KCoMnS3 (P2_1/m) was studied in r2SCAN, where its nearest-neighbour bond length d(Co–S) equals 2.24 angstrom, its nearest-neighbour bond length d(Mn–S) equals 2.38 angstrom and its nearest-neighbour bond length d(K–S) equals 3.13 angstrom.

Within r2SCAN-L, K2Na2PoTe (P4mm) (1 + 1 superlattice) is found to have a mean atomic volume of 35.2 A^3/atom.